formula; symmetry; system; functional; remark; result
PbTeO3; P41, tetragonal; O vacancy defect (Vac_O), site 4a at 0.12 0.48 0.6; HSE06 hybrid DFT; -; "transition level above valence band (+2/0) 2.26 eV; transition level below conduction band (+2/0) 1.56 eV; transition level above valence band (0/-2) 2.97 eV; transition level below conduction band (0/-2) 0.85 eV"
scheelite-type SrMoO4; I41/a; La on Sr's site; r2SCAN with HSE06 band edges; further charges may be stable; "transition level above valence band (+1/0) 4.01 eV; transition level below conduction band (+1/0) 1.23 eV"
TiSn2O4; P42/mbc; Ti on Sn's site; r2SCAN with HSE06 band edges; further charges may be stable; "transition level above valence band (+2/+1) 1.12 eV; transition level below conduction band (+2/+1) 0.83 eV"
2H-CuScO2; P63/mmc, hexagonal; Sc interstitial (Sc_i); HSE06 hybrid DFT; further charges may be stable; "transition level above valence band (+3/+2) 2.07 eV; transition level below conduction band (+3/+2) 1.59 eV; transition level above valence band (+2/+1) 2.19 eV; transition level below conduction band (+2/+1) 1.48 eV; transition level above valence band (+1/-1) 2.60 eV; transition level below conduction band (+1/-1) 1.07 eV"